Calculations on LiLaZn₂Ge₂ (space group P3̄m1) with r²SCAN yield a permittivity at 633 nm (ε1) of 7.7 and a permittivity at 633 nm (ε2) of 20.